Calculated properties

r2SCAN meta-GGA predicts that the V-Mo compound VMo<sub>3</sub> in Fm-3m has a unit-cell volume of 239.8 Å³ and a number of atoms in the cell of 16.
r2SCAN meta-GGA predicts that Cu2InGaSe4 in I-42m has a unit-cell volume of 370.1 Å³ and a number of formula units Z of 2.
r2SCAN meta-GGA gives chalcopyrite As<sub>2</sub>GeZn a unit-cell volume (Z = 4) of 360.5 Å³.
vdW-DF-cx gives BiGeO<sub>6</sub>Sb in P312 a unit-cell volume of 115.5 Å³, a number of formula units Z of 1 and a volume per atom of 12.83 Å³.
r2SCAN meta-GGA gives In<sub>2</sub>Ga<sub>3</sub>Sb<sub>5</sub> (indium gallium antimonide) in I-4m2 a unit-cell volume of 626.4 Å³, a number of formula units Z of 2 and a volume per atom of 31.32 Å³.
r2SCAN meta-GGA gives the Ti-Nb-Ir compound Ti<sub>4</sub>Nb<sub>4</sub>Ir in I4/mmm a unit-cell volume of 303.4 Å³ and a number of formula units Z of 2.
r2SCAN meta-GGA predicts that B2 MgLu in Pm-3m has a unit-cell volume (2 atoms) of 51.31 Å³.
r2SCAN meta-GGA gives YFe<sub>2</sub>CoC (yttrium iron cobalt carbide) in P4/mmm a unit-cell volume of 65.55 Å³ and a number of formula units Z of 1.
r2SCAN+U predicts that CuN<sub>2</sub>O<sub>6</sub> in Cmc2<sub>1</sub> has a unit-cell volume (Z = 8) of 968.4 Å³.
DFT (PBEsol) predicts that BaAgP (barium silver phosphide) in I4<sub>1</sub>md has a unit-cell volume (12 atoms) of 299.4 Å³.
r2SCAN meta-GGA gives Ca<sub>2</sub>NaNb<sub>4</sub>O<sub>12</sub>Sr in Pmmn a unit-cell volume of 494.4 Å³ and a number of atoms in the cell of 40.
DFT (PBEsol) predicts that InGeSbI6 in P312 has a unit-cell volume (9 atoms) of 365.7 Å³.